Calculated properties

Compound & Symmetry & System & Functional & κ_l,avg (300 K, phonon BTE, r2SCAN) [W/m·K] & r2SCAN BTE phonon thermal conductivity κ_ph in the direction of poorest heat conduction at 300 K [W/m·K] & Ratio of maximum to minimum directional lattice thermal conductivity at 300 K from the Boltzmann transport equation with the r2SCAN functional & Mean relative phonon linewidth at 300 K (BTE, r2SCAN) [%] & Wave-like tunneling fraction of the lattice thermal conductivity at 300 K from the Boltzmann transport equation with r2SCAN [%] \\
\hline
AgAlTe2 & I-42d & temperature: 300 & Boltzmann equation in r²SCAN+rVV10 & 1.52 & 1.43 & 1.10 & 2.71 & 5.59 \\